First-principles data

Compound; Space group; Theory; Result
intermetallic SrCa2Pd2; C2/c, #15; DFT (r2SCAN); "principal EFG component V_zz at the Sr site 5.76 ×10²¹ V/m²; η of the EFG at Sr 0.20; magnitude of the Sr quadrupole coupling constant 42.5 MHz; highest pure quadrupole resonance frequency of strontium 7.06 MHz; principal EFG component V_zz at the Ca site 3.22 ×10²¹ V/m²; η of the EFG at Ca 0.79"
intermetallic Ba6PtAg2; P2_1/c, #14; DFT (r2SCAN); "principal EFG component V_zz at the Ag site -3.73 ×10²¹ V/m²; η of the EFG at Ag 0.83"
CaP4O11; P2_1/c, #14; DFT (r2SCAN); "principal EFG component V_zz at the Ca site -1.64 ×10²¹ V/m²; η of the EFG at Ca 0.32; magnitude of the Ca quadrupole coupling constant 1.62 MHz; highest pure quadrupole resonance frequency of calcium 0.343 MHz"
intermetallic Y3Ir8Cu; R3m, #160; DFT (r2SCAN); "principal EFG component V_zz at the Cu site -0.24 ×10²¹ V/m²; η of the EFG at Cu 0.00; magnitude of the Cu quadrupole coupling constant 1.25 MHz; highest pure quadrupole resonance frequency of copper 0.627 MHz"
intermetallic La3Ag2Ga4; C2/m, #12; DFT (r2SCAN); "principal EFG component V_zz at the Ag site 17.6 ×10²¹ V/m²; η of the EFG at Ag 0.05"
strontium platinum aluminum silicide (SrPt2AlSi); I-4m2, #119; DFT (r2SCAN); "principal EFG component V_zz at the Sr site 5.24 ×10²¹ V/m²; η of the EFG at Sr 0.00; magnitude of the Sr quadrupole coupling constant 38.7 MHz; highest pure quadrupole resonance frequency of strontium 6.44 MHz; principal EFG component V_zz at the Al site -0.49 ×10²¹ V/m²; η of the EFG at Al 0.00"
orthorhombic perovskite barium hafnium sulfide; -; DFT (r2SCAN); "principal EFG component V_zz at the Ba site 3.96 ×10²¹ V/m²; η of the EFG at Ba 0.89; magnitude of the Ba quadrupole coupling constant 22.6 MHz; highest pure quadrupole resonance frequency of barium 12.7 MHz; principal EFG component V_zz at the Hf site 1.19 ×10²¹ V/m²; η of the EFG at Hf 0.52"
intermetallic Ti3NbMn; C2/m, #12; DFT (r2SCAN); "principal EFG component V_zz at the Nb site 4.42 ×10²¹ V/m²; η of the EFG at Nb 0.95; magnitude of the Nb quadrupole coupling constant 34.2 MHz; highest pure quadrupole resonance frequency of niobium 5.27 MHz; principal EFG component V_zz at the Mn site 1.56 ×10²¹ V/m²; η of the EFG at Mn 0.23"
bismuth nickel rhodium oxide (Bi2NiRhO6); P2_1/c, #14; r2SCAN+U; "principal EFG component V_zz at the Bi site -9.55 ×10²¹ V/m²; η of the EFG at Bi 0.40; magnitude of the Bi quadrupole coupling constant 97.5 MHz; highest pure quadrupole resonance frequency of bismuth 16.0 MHz; principal EFG component V_zz at the Ni site -1.54 ×10²¹ V/m²; η of the EFG at Ni 0.88"
thallium cobalt uranium selenide (TlCoUSe3); Cmcm, #63; r2SCAN+rVV10; "principal EFG component V_zz at the Tl site 2.59 ×10²¹ V/m²; η of the EFG at Tl 0.23; principal EFG component V_zz at the Co site 2.96 ×10²¹ V/m²; η of the EFG at Co 0.18; magnitude of the Co quadrupole coupling constant 30.1 MHz; highest pure quadrupole resonance frequency of cobalt 6.42 MHz"
lanthanum ruthenium germanide (La6Ru2Ge); C2/c, #15; DFT (r2SCAN); "principal EFG component V_zz at the Ru site 13.0 ×10²¹ V/m²; η of the EFG at Ru 0.08; magnitude of the Ru quadrupole coupling constant 145 MHz; highest pure quadrupole resonance frequency of ruthenium 43.4 MHz; principal EFG component V_zz at the Ge site -7.78 ×10²¹ V/m²; η of the EFG at Ge 0.55"
barium lanthanum neptunium oxide (Ba2LaNpO6); P2_1/c, #14; r2SCAN+U; "principal EFG component V_zz at the Ba site -8.72 ×10²¹ V/m²; η of the EFG at Ba 0.06; magnitude of the Ba quadrupole coupling constant 49.8 MHz; highest pure quadrupole resonance frequency of barium 24.9 MHz; principal EFG component V_zz at the La site 3.73 ×10²¹ V/m²; η of the EFG at La 0.07"